| crystal | space group | system | theory | remark | result |
|---|---|---|---|---|---|
| AlFe₃Si₂ | P-3m1 | double counting: fixed, bands: r2scan, kelvin: 600 | r²SCAN+DMFT at 600 K with a fixed double counting | with mostly assumed scattering | S²σ (paramagnetic, DMFT, T = 600 K) 71.9 μW/(cm K²); DMFT electronic thermal conductivity κ_e at 600 K 49.8 W/(m K) |
| CuCo | P-3m1 | double counting: fixed, bands: r2scan, kelvin: 600 | r²SCAN+DMFT at 600 K with a fixed double counting | with mostly assumed scattering | S²σ (paramagnetic, DMFT, T = 600 K) 0.0 μW/(cm K²); electronic contribution to the thermal conductivity of the paramagnetic phase at 600 K (DMFT) 42.2 W/(m K) |
| FeLuC₂ | Amm2 | - | r²SCAN+DMFT at 600 K with a fixed double counting | with mostly assumed scattering | S²σ (paramagnetic, DMFT, T = 600 K) 0.0 μW/(cm K²); electronic contribution to the thermal conductivity of the paramagnetic phase at 600 K (DMFT) 14.5 W/(m K) |